First-principles data

formula  space group  theory  remark  result
GaAl3As4  I-42m  r2SCAN+rVV10  -  net magnetic moment 0.00 μB per formula unit
Zr2TiPb  P4_2/mmc  PBE  -  magnetic moment 0.53 μB per formula unit
FeBe3  P6_3/mmc  r²SCAN  -  total magnetic moment 1.8 μB per formula unit
VNi6Pt5  Immm  r²SCAN  -  net moment per formula unit 3.51 μB
HfMn4Ni15  P4/mmm  r²SCAN  the magnetic order is undecided  total magnetic moment per formula unit 22.18 μB
VSn2O6  C2/m  r2SCAN+SOC  -  total spin moment 1.00 μB per formula unit
KMgCl3  P6_3/mmc  r2SCAN+rVV10  -  magnetic moment 0.00 μB/formula unit
GaAlN2  P3m1  r²SCAN  -  magnetic moment 0.00 μB/formula unit
PdRuFe4  Cmme  PBE  another spin order may be lower  total magnetic moment per formula unit 11.34 μB
Cr4PtNi3Zn4  Amm2  PBE  -  total magnetic moment 0.00 μB per formula unit
BaAg2Ge2  I4/mmm  PBEsol  -  magnetic moment per formula unit 0.00 μB
GaAl3N4  Cm  r²SCAN  -  net moment 0.00 μB/formula unit